Computed values

formula & symmetry & functional & remark & net magnetic moment [μB per formula unit] \\
\hline
MnVF₈ & P2₁ & r²SCAN+U+rVV10 & the magnetic order is undecided & 0.00 \\
diiron arsenide & P4/nmm & r2SCAN meta-GGA & other calculations of this phase find no net moment & 5.48 \\
KLiFeSe2 & I-4m2 & r2SCAN meta-GGA & - & 0.00 \\
cubic antiperovskite Na₃HTe & - & HSE06 hybrid DFT & - & 0.00 \\
NiScO₂ & R3̄m & r²SCAN+U & - & 0.00 \\
B2 TiCu & - & DFT-LDA & - & 0.76 \\
hexagonal Laves phase LaOs₂ & - & vdW-DF3-opt2 & - & 0.00 \\
SrSc₄O₆ & Cmcm & r2SCAN meta-GGA & - & 0.00 \\
HfVS₂Se₂ & Cm & optPBE-vdW & another spin order may be lower & 1.06 \\
Ag₂S₃ & Fdd2 & r²SCAN+rVV10 & - & 0.00 \\
NbVAu & Cm & r2SCAN meta-GGA & - & 0.00 \\
Hf₂ZrFe & Cmcm & r2SCAN meta-GGA & - & 0.00 \\
NaLi2MoO4 & I-42m & MN15-L & another spin order may be lower & 1.00 \\
Rb₂CuMoCl₆ & P3̄m1 & r²SCAN+U & - & 0.00 \\
V₂WRe₄Al & I4/mmm & r2SCAN meta-GGA & - & 0.00 \\
hexagonal MnPtGa & P6₃/mmc & LAK & - & 4.10 \\
Sc4SnS2 & I41/amd & r²SCAN+rVV10 & - & 0.00 \\
Y2Ru3Ge5 & Ibam & r2SCAN meta-GGA & - & 0.00 \\
CeSn₃ & Pm3̄m & AM05 & - & 0.00 \\
Pd₄Te₃ & I4̄3d & r2SCAN meta-GGA & - & 0.00 \\
Ca₂₃ZrW₇PoO₄₈ & P1̄ & r2SCAN meta-GGA & - & 0.00 \\
TiNb4In & Cm & r2SCAN meta-GGA & - & 0.00 \\
HfTi₃Mn₈ & P3m1 & r2SCAN meta-GGA & - & 0.00 \\
Mn₂Ru₄Al₃In₃ & I4/mmm & HSE06 hybrid DFT & another spin order may be lower & 8.55 \\